First-principles data

According to MACE-MPA-0 (machine-learned potential), Cd3PbSSe2Te [Cm] has an incompressibility of 26 GPa.
At the r2SCAN meta-GGA level, Co0.59Fe0.11B0.3 metallic glass (remark: a learned potential made the glass) shows a harmonic vibrational heat capacity per unit mass at 500 K of 0.525 J/(g K) and a harmonic vibrational heat capacity per unit mass at 600 K of 0.537 J/(g K).
At the r2SCAN meta-GGA level, Cu4HfS4 [I-42m] (remark: signs depend on the cell's orientation) shows a piezoelectric matrix element e14 (stress-charge form) of 0.00 C m⁻² and a piezoelectric matrix element e36 (stress-charge form) of -0.12 C m⁻².
At the r2SCAN+rVV10 level, SbSe2Tl [Fd-3m] shows a magnetic moment per atom of 0.00 μB/atom.